Computed values

Mg5Pd4Sn (space group P4/mmm); DFT (r2SCAN); unscreened free-electron (Drude) plasma energy: 6.43 eV; minimum unscreened plasma energy over polarizations: 5.69 eV; lowest bulk plasmon energy: 8.38 eV; −Re(ε)/Im(ε) at a wavelength of 633 nm: 1.4; solar absorptance α_s (opaque): 22 %; visible light transmittance of a 10 nm film: 33 %
Ga3Al4SbAs4P2(010) slab (space group Imm2, no. 44); DFT (r2SCAN); E_surf: 0.63 J/m2